We ran r²SCAN on rhombohedral Co2Ni15Sc2 (R-3m) and found that its theoretical bandgap energy is 0.00 eV. We ran HSE06 on monoclinic As2B3GaSb2 (Cm) (uniaxial strain ∥ [010]: -1%) and found that its theoretical bandgap energy is 0.25 eV. When KBPO4F (Cc) is calculated with r²SCAN, the hull distance is 0.0 meV/atom, the cohesive energy of the solid is 5.50 eV per atom and the D_calc is 2.64 g/cm^3. We ran r²SCAN on Pd6CuGa2 (P42/mnm) and found that its ħω_p (intraband, unscreened) is 5.42 eV, its smallest principal Drude plasma energy ħω_p is 5.06 eV, its localised surface plasmon Q factor (−ε_1/ε_2) for 633 nm light is 0.45, its total solar absorptance of an opaque surface is 34 %, its T_vis of a 10 nm film is 27 % and its spectral width of the hyperbolic regime is 0.00 eV. When kappa-phase Mo4O3Zr9 is calculated with r²SCAN, the phonon mean free path at which the normalized cumulative κ_L reaches 0.5 (BTE with r2SCAN, T = 300 K) is 67.1 nm and the τ_4ph⁻¹/τ_tot⁻¹ for heat-carrying modes (r2SCAN-BTE, T = 300 K) is 1.8 %. We ran r²SCAN+U on rhombohedral Fe2MgO6Pd(10-17) surface (R3) (remark: may be polar) and found that its specific surface energy is 1.58 J/m2. When zinc-blende indium phosphide (F-43m) is calculated with r²SCAN+rVV10, the Pugh ratio (K/G) is 2.09, the longitudinal elastic wave velocity (v_l) is 4.94 km s⁻¹, the shear-wave speed c_s is 2.67 km s⁻¹, the v_m is 2.98 km s⁻¹, the Θ_D is 302 K and the minimum lattice thermal conductivity κ_min is 0.66 W/(m K). As measured, it has a longitudinal speed of sound of 5.16 km/s, a transverse speed of sound of 3.103 km/s (zincblende, 300 K, one of two shear modes) and a Debye temperature of 321 K (zincblende, 0 K). When positive charge carriers (holes) in tetragonal Ag2MgSe4Sn (I-42m) is calculated with HSE06 + SOC, the thermopower S with 1e+18 carriers/cm³ at 300 K is 471 μV K⁻¹, the thermopower S with 1e+19 carriers/cm³ at 300 K is 287 μV K⁻¹, the thermopower S with 1e+20 carriers/cm³ at 300 K is 148 μV K⁻¹ and the thermopower S with 1e+21 carriers/cm³ at 300 K is 61 μV K⁻¹. We ran HSE06+D3 on rhombohedral Br2CSc2 (R-3m) and found that its enthalpy of formation is -1.52 eV per atom. When tetragonal As2Ba2O2Zn3 (I4/mmm) is calculated with r²SCAN + SOC (remark: The undoped crystal's own electrons and holes change the coefficient by 10 μV/K or more up to 10¹⁸ per cm³ at 600 K and up to 10¹⁹ at 900 K, and the second set's often at heavier doping and lower temperature too. Those values, of which some even have their sign reversed, hang on the gap, and on giving electrons and holes the same relaxation time. r2SCAN usually makes a gap too narrow. HSE06 gives these bands a gap of 0.96 eV), the thermopower of the undoped material at 300 K assuming DOS-proportional scattering is -566 μV K⁻¹, the thermopower of the undoped material at 600 K assuming DOS-proportional scattering is -405 μV K⁻¹ and the thermopower of the undoped material at 900 K assuming DOS-proportional scattering is -318 μV K⁻¹. When a C substitutional on P (site 3 of 5) in orthorhombic ordered NbAs0.125P0.875 (Amm2) (1 out of 14) is calculated with r²SCAN+SOC (remark: doubtful: it includes the strain energy of another functional's geometry), the energy of substitution is 2.57 eV. When the (10-10) surface of GdH3 (P-3c1) (ending in GdH3 over H) is calculated with r²SCAN, the shift of the outer Gd atoms toward the vacuum, relative to the slab midplane is -0.20 angstrom. When Pt4AgAu4 (I4/mmm) is calculated with r²SCAN (remark: metallic, and in good metals electrons carry most of the heat), the Pugh ratio (K/G) is 4.98, the longitudinal elastic wave velocity (v_l) is 3.59 km s⁻¹, the shear-wave speed c_s is 1.43 km s⁻¹, the v_m is 1.62 km s⁻¹, the Θ_D is 189 K and the minimum lattice thermal conductivity κ_min is 0.56 W/(m K). When triclinic O24Ti15V (P1) is calculated with r²SCAN+U, the average electron effective mass is 18.00 m_e. When tetragonal CeCoHP (P4/nmm) is calculated with r²SCAN, the enthalpy of formation is -0.98 eV per atom. When orthorhombic Ga7Y3Zn2 (Cmmm) is calculated with r²SCAN (remark: metallic, and in good metals electrons carry most of the heat), the Pugh ratio (K/G) is 1.50, the longitudinal elastic wave velocity (v_l) is 4.86 km s⁻¹, the shear-wave speed c_s is 2.89 km s⁻¹, the v_m is 3.20 km s⁻¹, the Θ_D is 356 K and the minimum lattice thermal conductivity κ_min is 0.83 W/(m K). We ran r²SCAN+rVV10 with HSE06 band edges on Ti vacancy in ilmenite-type TiSnO3 (R-3) (remark: further charges may be stable) and found that its (0/-1) thermodynamic transition level above the valence band edge is 0.01 eV, its (0/-1) thermodynamic transition level below the conduction band edge is 1.88 eV, its (-1/-2) thermodynamic transition level above the valence band edge is 0.06 eV, its (-1/-2) thermodynamic transition level below the conduction band edge is 1.83 eV, its (-2/-3) thermodynamic transition level above the valence band edge is 0.13 eV and its (-2/-3) thermodynamic transition level below the conduction band edge is 1.76 eV. We ran r²SCAN on orthorhombic La6Si2Zn (Immm) and found that its ε_2^inter(0.5 eV) is 76, its ε_2^inter(0.75 eV) is 49, its ε_2^inter(1 eV) is 39, its ε_2^inter(1.25 eV) is 35, its ε_2^inter(1.5 eV) is 26 and its ε_2^inter(2 eV) is 22. When orthorhombic K2MnTe2 (Ibam) is calculated with r²SCAN+rVV10, the main component V_zz of the EFG tensor at K is -0.61 ×10²¹ V/m², the K quadrupolar asymmetry parameter η_Q is 0.09, the abs(C_Q) for K is 0.884 MHz, the highest nuclear quadrupole resonance frequency of potassium is 0.443 MHz, the main component V_zz of the EFG tensor at Mn is -0.78 ×10²¹ V/m² and the Mn quadrupolar asymmetry parameter η_Q is 0.44. We ran r²SCAN on orthorhombic In3N2Sr7 (Cmmm) and found that its D_calc is 4.55 g/cm^3. When the (100) surface of V2FeGe (Ama2) (ending in VFeGe over V and, on the other side, ending in V over VFeGe) is calculated with r²SCAN, the averaged surface energy E_surf is 2.19 J/m2 and the isotropic part of the mean tensile surface stress is 1.3 N/m. When glassy Ge0.5Se0.33As0.17 is calculated with r²SCAN with HSE06's shift (remark: a learned potential made the glass; this method failed a lab check: Tauc gap, between like materials), the theoretical optical band gap E_g from the Tauc plot is 0.443 eV. We ran r²SCAN with HSE06 band edges on a Cl substitutional on O in rhombohedral Bi6O12Se (R-3) (18f site at (0.04, 0.16, 0.89), in equilibrium with the host's decomposition products) and found that its E_f(q = +1, E_F = E_VBM) is 0.26 eV and its E_f(q = -1, E_F = E_VBM) is 2.98 eV. We ran r²SCAN on Ta2RuPt (P4/mmm) and found that its enthalpy of formation is -0.51 eV per atom. We ran r²SCAN+rVV10 on BaSrRh2Ge2 (P4mm) and found that its per-atom electron population of the occupied Ge(4p) states is 3.2 and its mean energy of the filled germanium 4p states measured from the Fermi level is -2.96 eV. We ran r²SCAN on tetragonal Au8CaGa4 (I4/mmm) and found that its lightness (L*) is 88, its CIELAB a* is 0.00, its b* is 3 and its chroma C* is 3. We ran r²SCAN+rVV10 on Ta2IrS6 (C2/m) and found that its main component V_zz of the EFG tensor at Ta is -18.9 ×10²¹ V/m², its Ta quadrupolar asymmetry parameter η_Q is 0.56, its abs(C_Q) for Ta is 1451 MHz and its highest nuclear quadrupole resonance frequency of tantalum is 301 MHz. When CoAsS (Pca21) is calculated with r²SCAN, the Pugh ratio (K/G) is 1.19, the longitudinal elastic wave velocity (v_l) is 6.88 km s⁻¹, the shear-wave speed c_s is 4.33 km s⁻¹, the v_m is 4.77 km s⁻¹, the Θ_D is 584 K and the minimum lattice thermal conductivity κ_min is 1.5 W/(m K). When GaTaO4 (Pnc2) (at 300 K) is calculated with r²SCAN, the lattice thermal conductivity (κ_l) along [100] is 7.5 W/(m K), the LTC along the b-axis is 7.6 W/(m K) and the κ_ph ∥ c is 5.0 W/(m K). When hexagonal GeNb3Si2Ti3 (P-62m) is calculated with r²SCAN, the mean atomic volume is 16.1 Å³/atom. We ran SevenNet-l3i5 (machine-learned potential) on orthorhombic CoPt3Ru2V2 (Fmmm) and found that its enthalpy of formation is -0.32 eV per atom. We ran HSE06 on triclinic C14H14N2O4Zn (P-1) and found that its theoretical bandgap energy is 3.76 eV.